Simulation summary

| formula | symmetry | functional | result | measured |
|---|---|---|---|---|
| Mo3FeB3 | Cmcm | DFT-r2SCAN | energy above the convex hull 29 meV atom⁻¹; energy of cohesion 6.18 eV per atom; DOS at EF 0.41 per eV per atom; unenhanced Sommerfeld coefficient γ 6.79 mJ/(mol K²); density 8.64 g/cm³ | - |
| cubic Laves phase TiBe2 | - | DFT-r2SCAN | energy above the convex hull 0.0 meV atom⁻¹; energy of cohesion 4.34 eV per atom; DOS at EF 0.34 per eV per atom; unenhanced Sommerfeld coefficient γ 2.43 mJ/(mol K²); density 3.29 g/cm³ | Sommerfeld coefficient = 56.34 mJ/(mol K²) (cubic Laves phase, fit with spin-fluctuation T^2 lnT term), density = 3.262 g/cm³ (X-ray density) |
| La2PdPt3Al4 | P-4m2 | DFT-r2SCAN | energy above the convex hull 0.0 meV atom⁻¹; energy of cohesion 5.48 eV per atom; DOS at EF 0.72 per eV per atom; unenhanced Sommerfeld coefficient γ 16.9 mJ/(mol K²); density 9.16 g/cm³; formation energy E_f calculated with spin–orbit coupling (SOC) -1.138 eV per atom | - |
| SrMgIn2 | P4/mmm | DFT-r2SCAN | energy above the convex hull 91 meV atom⁻¹; energy of cohesion 2.46 eV per atom; DOS at EF 0.31 per eV per atom; unenhanced Sommerfeld coefficient γ 2.96 mJ/(mol K²); density 5.18 g/cm³ | - |
| CaMg2Ag | P4/nmm | DFT-r2SCAN | energy above the convex hull 54 meV atom⁻¹; energy of cohesion 2.25 eV per atom; DOS at EF 0.52 per eV per atom; unenhanced Sommerfeld coefficient γ 4.88 mJ/(mol K²); density 3.25 g/cm³ | - |
| Ag4Au5 | I4/mmm | DFT-r2SCAN | energy above the convex hull 56 meV atom⁻¹; energy of cohesion 3.20 eV per atom; DOS at EF 0.28 per eV per atom; unenhanced Sommerfeld coefficient γ 6.03 mJ/(mol K²); density 14.92 g/cm³; formation energy E_f calculated with spin–orbit coupling (SOC) -0.016 eV per atom | - |
| Hf6VZn5 | Cmmm | DFT-r2SCAN | energy above the convex hull 15 meV atom⁻¹; energy of cohesion 4.38 eV per atom; DOS at EF 0.48 per eV per atom; unenhanced Sommerfeld coefficient γ 13.7 mJ/(mol K²); density 11.23 g/cm³; formation energy E_f calculated with spin–orbit coupling (SOC) -0.201 eV per atom | - |
| CrNi5P | P4/mmm | DFT-r2SCAN | energy above the convex hull 38 meV atom⁻¹; energy of cohesion 4.53 eV per atom; DOS at EF 0.84 per eV per atom; unenhanced Sommerfeld coefficient γ 13.86 mJ/(mol K²); density 7.89 g/cm³ | - |